DFT results

DFT-HSE06 run on Na5PS4Cl2 (Amm2) finished: computed minimum vertical gap between the valence and conduction bands = 3.95 eV, computed band gap including spin-orbit coupling = 3.92 eV
DFT-HSE06 run on amorphous InGaZnO4, Pb on In's site (remark: this method missed its lab check; a learned potential made the glass; only 3 of 6 sites gave a value; often inside a band) finished: site-to-site standard deviation of the vertical transition level (+1 → 0) relative to the valence band maximum = 0.21 eV
r2SCAN+rVV10 run on Cs2ZrI5Br (I4mm) finished: nearest-neighbour Zr–Br distance = 2.61 Å, nearest-neighbour Zr–I distance = 2.87 Å, nearest-neighbour Cs–I distance = 4.05 Å
N12 run on Mg2Ga5 (I4/mmm) finished: DOS within ~0.4 eV of EF = 0.282 states/eV per atom
r2SCAN+rVV10 run on Ta2RuPt (I4/mmm) finished: DOS within ~0.4 eV of EF = 0.685 states/eV per atom
r2SCAN+rVV10 run on BaSrAuAl (R3m) finished: mean atoms-in-molecules (AIM) charge on Ba = 0.91 e, mean atoms-in-molecules (AIM) charge on Sr = 0.92 e, mean atoms-in-molecules (AIM) charge on Au = -2.45 e, mean atoms-in-molecules (AIM) charge on Al = 0.62 e
GW (G0W0 from r2SCAN) run on Cu2I4BrCl (Pm) finished: computed electronic band gap = 1.20 eV
SCAN+rVV10 run on DyFe4Cu3O12 (Im-3), Re substituting for Fe, 1 in 8 (remark: doubtful) finished: total magnetization of the cell = 34.11 μ_B
DFT-r2SCAN run on amorphous Ta71Ni18Ti11 (remark: a learned potential made the glass) finished: harmonic heat capacity at 500 K = 0.170 kJ/(kg K), harmonic heat capacity at 600 K = 0.171 kJ/(kg K)
DFT-r2SCAN run on Fr2RbF3 (Immm) finished: average electron effective mass = 0.38 m₀
DFT-PBEsol run on Al2WO6 (P-31m) finished: lowest zone-centre optic mode frequency (negative when imaginary) = 260.1 cm^-1, direction-averaged optical dielectric constant = 5.308, directionally averaged lattice thermal conductivity κL at 300 K = 22.74 W/m·K, κL perpendicular to c at 300 K = 21.39 W/m·K, c-axis component of the lattice thermal conductivity tensor at 300 K = 25.43 W/m·K, orientation-averaged phonon thermal conductivity at 300 K for isotopically pure material = 22.97 W/m·K
DFT-r2SCAN run on Fe3S8 (R-3) finished: shear modulus μ = 89.5 GPa, elastic modulus = 210 GPa, Poisson's ratio = 0.17, density = 4.26 g/cm^3, bulk modulus (K) = 107 GPa, universal elastic anisotropy (AU) = 0.27
r2SCAN+SOC run on Zn2TiF8 (C2/m), holes finished: thermoelectric power (TEP) at 900 K with doping of 1e+18 per cubic centimetre = 856 uV/K, thermoelectric power (TEP) at 900 K with doping of 1e+19 per cubic centimetre = 658 uV/K, thermoelectric power (TEP) at 900 K with doping of 1e+20 per cubic centimetre = 459 uV/K, thermoelectric power (TEP) at 900 K with doping of 1e+21 per cubic centimetre = 260 uV/K
DFT-r2SCAN run on KTl2SbF6 (P21/c) finished: electric field gradient Vzz at Sb = -2.22 ×10²¹ V/m², EFG asymmetry (Sb) = 0.43, absolute value of eQV_zz/h at the antimony nucleus = 29.1 MHz, highest ν_NQR(Sb) = 8.45 MHz
DFT-r2SCAN run on Ag2InTeSe4 (I-4m2) finished: unscreened Drude plasma frequency ħω_p = 4.53 eV, minimum principal-axis bare plasma energy ħω_p,min = 1.45 eV, lowest volume plasmon energy Ep = 15.66 eV, solar energy absorption of an opaque layer = 41 %, width of the hyperbolic frequency range = 0.34 eV
DFT-r2SCAN run on Ca2BiInO6 (P21/c) finished: B/G = 2.08, longitudinal sound velocity = 6.03 km/s, transverse wave speed cT = 3.27 km/s, average sound velocity = 3.65 km/s, Debye characteristic temperature = 459 K, minimum lattice thermal conductivity = 1.3 W/m·K
r2SCAN shifted to the HSE06 gap run on ordered GaSb0.5P0.5 (I-42d) finished: n(0) = 3.36, high-frequency dielectric constant = 11.3, refractive index at 589 nm = 4.02, optical birefringence (λ → ∞) = 0.012, Δn at 589 nm = 0.003, E_onset (direct absorption, α = 1/μm) = 1.75 eV
DFT-PBEsol run on GaAl5P5As (P3m1) finished: hole eff. mass (directional harmonic avg.) = 0.364 m₀
r2SCAN+rVV10 run on AlN(0001)A on top of GaS(0001) finished: work of separation = 0.994 J/m², shortest distance across the interface = 1.94 Å, potential step due to the interface dipole = -0.325 eV
r2SCAN+rVV10 run on Pb3SI3Br (P21/m) finished: electric field gradient Vzz at S = 2.52 ×10²¹ V/m², EFG asymmetry (S) = 0.57, absolute value of eQV_zz/h at the sulfur nucleus = 4.23 MHz, highest ν_NQR(S) = 2.23 MHz, electric field gradient Vzz at Br = -9.64 ×10²¹ V/m², EFG asymmetry (Br) = 0.12
r2SCAN+SOC run on BaAg2SnSe3S (P1), electron transport (remark: The undoped crystal's own electrons and holes change the coefficient by 10 μV/K or more up to 10¹⁸ per cm³ at 600 K and up to 10¹⁹ at 900 K, and the second set's often at heavier doping and lower temperature too. Those values hang on the gap, and on giving electrons and holes the same relaxation time. r2SCAN usually makes a gap too narrow. HSE06 gives these bands a gap of 0.98 eV) finished: thermoelectric power (TEP) at 300 K with doping of 1e+18 per cubic centimetre = -338 uV/K, thermoelectric power (TEP) at 300 K with doping of 1e+19 per cubic centimetre = -156 uV/K, thermoelectric power (TEP) at 300 K with doping of 1e+20 per cubic centimetre = -47 uV/K, thermoelectric power (TEP) at 300 K with doping of 1e+21 per cubic centimetre = -48 uV/K
r2SCAN with HSE06 band edges run on Ba2SrTeO6 (R-3), N(O), in the growth limit that most favours this defect (remark: further charges may be stable) finished: formation energy (EF = Eg/2) = 3.48 eV
MACE-MPA-0 (machine-learned potential) run on Rh4PtAl5 (P4/mmm), neutral V(Al) (site 2 of 3), supercell size: 40 atoms, reference: pure elements finished: formation energy E_f = 1.67 eV
DFT-r2SCAN run on (101) ZnBe2S3 surface (Cc) finished: γ_surf = 0.62 J/m²